First-principles data

| Crystal | Symmetry | Method | Result |
|---|---|---|---|
| NaAu3S2 | P-3m1 | r²SCAN+rVV10 | volume of the unit cell (Z = 1) 145.1 Å³ |
| ordered Ta0.5Nb0.5C | R-3m | DFT (PBEsol) | volume of the unit cell (hexagonal axes) 131.3 Å³; number of atoms in the cell 12 |
| Pb2SnTiO6 | P4/mmm | revPBE | volume of the unit cell 136.5 Å³; number of formula units Z 1 |
| Th2S3-type Ti2O3 | Pnma | DFT (PBE) | volume of the unit cell (20 atoms) 184.2 Å³; volume per atom 9.208 Å³ |
| Sn5C | R-3m | DFT (r2SCAN) | volume of the unit cell (hexagonal axes) 4679 Å³; number of formula units Z 24; volume per atom 32.49 Å³ |
| Ni2Rh5Pt | I4/mmm | DFT (r2SCAN) | volume of the unit cell 213.4 Å³; number of formula units Z 2 |
| MgNiGe2O6 | R3 | r²SCAN+U | volume of the unit cell (hexagonal axes, 30 atoms) 289.8 Å³ |
| NiAs-type CoSb | - | DFT (PBEsol) | volume of the unit cell (Z = 2) 64.85 Å³; volume per atom 16.21 Å³ |
| ScTa2Ga4 | I4/mmm | r²SCAN+SOC | volume of the unit cell 239.3 Å³; number of atoms in the cell 14 |
| Ga6P3AsSb2 | P3m1 | r²SCAN+D4 | volume of the unit cell 277.6 Å³; number of formula units Z 1; volume per atom 23.13 Å³ |
| ordered Hf0.5Zr0.5N | R-3m | DFT (r2SCAN) | volume of the unit cell (hexagonal axes, 12 atoms) 142.0 Å³ |
| BaCaLuSi2O2N2F5 | I-4 | DFT (r2SCAN) | volume of the unit cell (Z = 4) 733.0 Å³ |